{"compound": "SrRhSi", "space_group": "P213", "method": "r²SCAN", "NN Rh–Si separation [Å]": 2.32, "NN Sr–Rh separation [Å]": 3.01}